First-principles data

Compound; Theory; Non-polar reference's energy above the crystal [meV/atom]
wurtzite-stannite ZnAg2GeS4; DFT (r2SCAN); 212